First-principles data

Bi(SO3)F in P21/m by HSE06 => calculated least direct gap 4.68 eV, calculated band gap with spin-orbit coupling 3.56 eV, calculated least direct gap with spin-orbit coupling 3.58 eV
La8GaAl7O24 in Pm-3m by r2SCAN => distance to the next valence band 0.00 eV
F24 Ga4 H2 K2 Mg4 N1 Na1 O2 in P1 by r2SCAN => volume 13.6 Å³/atom
Al1 B2 N3 in Cmc21, pressurized to 4 GPa by G0W0+BSE => binding energy of the lowest direct exciton 0.491 eV, refractive index at 589 nm with excitons 2.147
Co1 Ga2 Ir2 Mn2 V1 in P-4m2 by r2SCAN + SOC => orbital moments (spins along [110], Ga) 0.002 μB
titanium sulfide TiS2 in C2/m, 2D form, 3 monolayers by LDA => cleavage energy 0.31 J/m2
strontium yttrium rhodium oxide Sr3YRhO6 in R-3c by r2SCAN (remark: without LO-TO splitting) => highest zone-center phonon 578 cm-1
P-3m1 La2O3 (0001) on a Fm-3m CdF2 (111) substrate by r2SCAN+rVV10 => work of separation 1.42 J/m², shortest distance across 2.42 Å, interface dipole -1.12 eV
La1 N1 P1 Rh1 in P4/nmm by r2SCAN => interband ε2 (0.5 eV) 24, interband ε2 (0.75 eV) 20, interband ε2 (1 eV) 12, interband ε2 (1.25 eV) 9.0, interband ε2 (1.5 eV) 6.9, interband ε2 (2 eV) 7.2
SiGe, O migration by the interstitial mechanism, ordered zinc-blende, charge 0 by CCSD(T) embedded in RPA+ (remark: The final single points moved r2SCAN's barrier by -0.16 eV, so it depends on the k-points, or on which electronic state a run finds; HSE06's own value at that k-point differs by 0.45 eV from that with the cell's usual sampling, so the defect's levels disperse or its state differs; The program warned of gap_may_close; The region's orbitals weren't clearly set apart from the rest in both structures, so the two regions may not be alike; The program warned of embedding_orbital_count_uncertain and gap_may_close) => migration barrier (in all three dimensions) 2.15 eV
silver vanadium sulfide Ag3VS4 in Pmn21 by r2SCAN (remark: signs depend on the cell's orientation) => piezoelectric stress coefficient (e15) 0.14 C/m², piezoelectric stress coefficient (e24) 0.23 C/m², piezoelectric stress coefficient (e31) 0.30 C/m², piezoelectric stress coefficient (e32) 0.28 C/m², piezoelectric stress coefficient (e33) -0.36 C/m²
potassium strontium manganese bromide KSrMnBr5 in C2/c by r2SCAN+U+rVV10 => calculated least direct gap 4.26 eV
nickel platinum selenide NiPt2Se6 in C2/m, at T = 300 K by r2SCAN+rVV10 => lattice thermal conductivity within one 100 nm grain (a) 1.0 W/(m K), lattice thermal conductivity within one 100 nm grain (b) 20 W/(m K), lattice thermal conductivity within one 100 nm grain (c) 9.4 W/(m K)
Al1 Cd2 N1 O2 in Cmc21 by SevenNet-l3i5 (machine-learned potential) => lowest optical phonon at the zone centre (negative if imaginary) 72.67 cm⁻¹
barium magnesium molybdenum oxide Ba2MgMoO6 in Fm-3m, La_{Ba} by r2SCAN with HSE06 band edges (remark: further charges may be stable) => transition level above valence band (+1/0) 2.86 eV, transition level below conduction band (+1/0) 0.59 eV
Ba2 O6 Sb1 Tl1 in Fm-3m by GW (G0W0@HSE06) => calculated least direct gap 1.74 eV, quasiparticle weight at valence top 0.79, quasiparticle weight at conduction bottom 0.84, calculated band gap with spin-orbit coupling 1.75 eV, calculated least direct gap with spin-orbit coupling 1.75 eV